Simulation summary

[WC] GdTe₂ [P4/nmm, #129], under uniaxial strain of +2% in the [001] direction: net magnetic moment μ = 2.3 μB per atom
[DFT-PBEsol] In₄AlN₃Sb₂ [Cm, #8]: density of states N(E) averaged over approximately E_F ± 0.2 eV = 0.162 states/eV per atom
[DFT-PBEsol] InAl3PAs3 [P3m1], neutral Al-on-In antisite, 32-atom cell, from the pure elements: formation energy E_f = -0.8 eV
[DD-RSH-CAM] Ge₂ON₂ [Cmc2₁, #36], N antisite on the O site: (0/1-) thermodynamic transition level above the valence band edge = 3.39 eV, (0/1-) thermodynamic transition level below the conduction band edge = 2.33 eV